According to r²SCAN+U, LaMnO₃ (space group P6₃/mmc, no. 194) has a states at the Fermi level per eV per atom of its element (La 5d) of 0.001, a states at the Fermi level per eV per atom of its element (La 4f) of 0.00, a states at the Fermi level per eV per atom of its element (Mn 3d) of 0.026 and a states at the Fermi level per eV per atom of its element (O 2p) of 0.019.